DFT results

IrNi2Cu3 (P3m1, no. 156) by PBEsol (remark: another spin order may be lower) -> total spin moment 1.17 μB per formula unit
Li15Sb2As3 (C2/m, no. 12) by r²SCANh -> total spin moment 0.00 μB per formula unit
CuMn2CrO6 (P1, no. 1) by r²SCAN+U -> total spin moment 9.0 μB per formula unit
Ni5Al3 (P3m1, no. 156) by PBEsol (remark: another spin order may be lower) -> total spin moment 1.38 μB per formula unit